Computed values

compound  space group  case  method  mean nearest-neighbour (NN) distance of cesium for a coordination number of 3 [Å]  mean nearest-neighbour (NN) distance of rubidium for a coordination number of 3 [Å]
CsRbH₂Te₂  Pm  periodic 1/1 multilayer  hybrid DFT (HSE06)  3.366  3.447